Computed values

## CsCl-type RuSi in Pm-3m
DFT (LDA) results
volume of the unit cell: 24.31 Å³
number of formula units Z: 1

## RbMg4ScAs4 in P2/m
DFT-PBEsol results
conventional cell volume: 233.3 Å³
number of formula units Z: 1

## orthorhombic calcium scandate (CaSc2O4) in Imma
DFT-r2SCAN results
unit cell volume: 369.3 Å³
number of atoms in the cell: 28

## Li2SO4·H2O in P21
DFT-r2SCAN results
conventional cell volume (Z = 2): 204.6 Å³

## CsZnAs in P63/mmc
PET-OMAD-S (machine-learned potential) results
unit cell volume: 179.0 Å³
number of formula units Z: 2
volume per atom: 29.83 Å³

## gallium antimonide-I
HSEsol results
volume of the conventional unit cell (8 atoms): 224.5 Å³

## hexagonal PbPdLa in P63mc
PET-OMAD-S (machine-learned potential) results
cell volume: 150.1 Å³
number of formula units Z: 2

## HfSH2 in R3m
TM results
volume of the unit cell (hexagonal axes, Z = 3): 128.8 Å³

## columbite magnesium niobate
HSE06+D3 results
unit cell volume (Z = 4): 396.4 Å³
volume per atom: 11.01 Å³

## rhombohedral Bi2CaCu2Na2 in R-3m
DFT-PBEsol results
unit-cell volume (hexagonal axes, Z = 3): 509.4 Å³

## monoclinic MoSr2O5 in P21/c
r2SCAN+rVV10 results
cell volume (Z = 4): 534.1 Å³

## Ni2WO5 in P-1
r2SCAN+U results
conventional cell volume: 379.8 Å³
number of formula units Z: 4